Calculated properties

* RbTlMgBr6 (P312): r2SCAN+rVV10 energy above the ground-state hull 29 meV/atom, cohesive energy 2.81 eV per atom, calculated density 4.17 g/cc, heat of formation with spin-orbit effects included -1.254 eV per atom
* orthorhombic HfCuKSeS2 (Cmcm): r2SCAN energy above the ground-state hull 14 meV/atom, cohesive energy 4.66 eV per atom, calculated density 5.18 g/cc, heat of formation with spin-orbit effects included -1.403 eV per atom
* CsSrYBr6 (P-31c): r2SCAN+rVV10 energy above the ground-state hull 51 meV/atom, cohesive energy 3.97 eV per atom, calculated density 3.51 g/cc
* triclinic C28H26N4O4 (P-1): r2SCAN+rVV10 energy above the ground-state hull 207 meV/atom, cohesive energy 5.08 eV per atom, calculated density 1.36 g/cc
* trigonal AlBaGeH (P3m1): r2SCAN energy above the ground-state hull 0.0 meV/atom, cohesive energy 3.60 eV per atom, calculated density 4.59 g/cc
* triclinic C28H22N4 (P-1): r2SCAN+rVV10 energy above the ground-state hull 195 meV/atom, cohesive energy 5.28 eV per atom, calculated density 1.44 g/cc
* monoclinic PdCo5La12 (C2/m): r2SCAN+rVV10 energy above the ground-state hull 121 meV/atom, cohesive energy 4.46 eV per atom, calculated density 6.28 g/cc
* rhombohedral CaTlSBr (R3m): r2SCAN+rVV10 energy above the ground-state hull 61 meV/atom, cohesive energy 3.94 eV per atom, calculated density 5.11 g/cc, heat of formation with spin-orbit effects included -1.623 eV per atom